Computed values

* Cr2CoAl3 (space group P4/mmm, No. 123): HISS (remark: not the ground state; doubtful: it relaxed to a cell whose proportions differ from the given one's by over 8%) cell volume V 85.10 Å³, number of atoms in the cell 6, volume per atom 14.18 Å³
* MgHgSeTe (space group R3m, No. 160): MACE-MPA-0 (machine-learned potential) cell volume V (hexagonal axes) 387.6 Å³, number of atoms in the cell 12, volume per atom 32.30 Å³
* Ca2SnO4 (space group Pbam, No. 55): DFT-r2SCAN cell volume V 183.7 Å³, number of formula units Z 2
* TiCo2 (space group I41/amd, No. 141): PET-OMat-S (machine-learned potential) cell volume V (24 atoms) 287.0 Å³
* CsTl2VCl6 (space group R-3): r2SCAN+U+rVV10 cell volume V (hexagonal axes, Z = 3) 933.9 Å³, volume per atom 31.13 Å³
* TaGe (space group F-43m, No. 216): SevenNet-l3i5 (machine-learned potential) cell volume V 199.0 Å³, number of formula units Z 4
* SrMgAg2Ge (space group Imm2, No. 44): DFT-r2SCAN cell volume V 231.1 Å³, number of formula units Z 2
* half-Heusler TaIrSn: rSCAN cell volume V 237.0 Å³, number of atoms in the cell 12, volume per atom 19.75 Å³
* Cs2LiTlCl6 (space group Fm-3m): DFT-PBEsol cell volume V (40 atoms) 1097 Å³, volume per atom 27.43 Å³
* CeAgAs2 (space group P4/nmm, No. 129): DFT-PBEsol cell volume V 162.2 Å³, number of formula units Z 2
* weberite-type Na2Te2O7: DFT-r2SCAN cell volume V 547.8 Å³, number of atoms in the cell 44, volume per atom 12.45 Å³
* MgZnSe2 (space group P3m1, No. 156): WC cell volume V (4 atoms) 99.92 Å³
* LiO (space group C2/m, No. 12): DFT (LDA) cell volume V (8 atoms) 68.21 Å³
* Hf4AlAs (space group I422, No. 97): DFT-r2SCAN cell volume V (12 atoms) 232.7 Å³, volume per atom 19.39 Å³
* Be4SeS3 (space group P-43m, No. 215): r2SCAN+rVV10 cell volume V 120.3 Å³, number of formula units Z 1
* Si2TeS (space group Cc, No. 9): r2SCAN+rVV10 cell volume V 838.1 Å³, number of atoms in the cell 32
* Sn2TaNbTe4 (space group P-6m2, No. 187): r2SCAN+rVV10 cell volume V (8 atoms) 224.2 Å³, volume per atom 28.02 Å³
* Rb3LuBr4Cl2 (space group P-1): DFT-r2SCAN cell volume V 377.1 Å³, number of formula units Z 1
* m-ZrO2: r2SCAN+rVV10 cell volume V 140.5 Å³, number of formula units Z 4
* GaAl2H9 (space group P-3m1): PET-MAD-S 1.6 (machine-learned potential) cell volume V (12 atoms) 119.7 Å³
* ZnMoO4 (space group C2/m, No. 12): DFT-r2SCAN cell volume V 643.2 Å³, number of atoms in the cell 48
* Ti10Zn8InGa (space group I4/mmm, No. 139): DFT-r2SCAN cell volume V (40 atoms) 623.0 Å³, volume per atom 15.58 Å³
* Cs4BiMgCl3 (space group P4/nmm, No. 129): r2SCAN+rVV10 cell volume V (Z = 2) 736.2 Å³, volume per atom 40.90 Å³
* In2CN2O2 (space group P63/mmc, No. 194): MACE-MPA-0 (machine-learned potential) cell volume V 181.1 Å³, number of atoms in the cell 14
* Ag2ZnSiTe4 (space group I-42m, No. 121): r2SCAN+rVV10 cell volume V 470.7 Å³, number of formula units Z 2
* SrCd2Au2Al2 (space group R-3m): PET-OMat-S (machine-learned potential) cell volume V (hexagonal axes, 21 atoms) 485.2 Å³
* BaSrCuZn (space group R3m, No. 160): DFT-HSE06 cell volume V (hexagonal axes, Z = 3) 438.6 Å³
* AuAlTe (space group C2/m, No. 12): r2SCAN+rVV10 cell volume V (12 atoms) 291.8 Å³
* PaMnH5 (space group Immm, No. 71): DFT-r2SCAN cell volume V 107.7 Å³, number of formula units Z 2, volume per atom 7.690 Å³
* Y2PdAg (space group Fm-3m, No. 225): AM05 cell volume V (16 atoms) 350.9 Å³
* Fe2PtNi5 (space group P4/mmm): DFT-PBEsol cell volume V 90.27 Å³, number of formula units Z 1
* GaAlAs2 (space group R-3m, No. 166): PET-MAD-S 1.6 (machine-learned potential) cell volume V (hexagonal axes) 223.7 Å³, number of formula units Z 3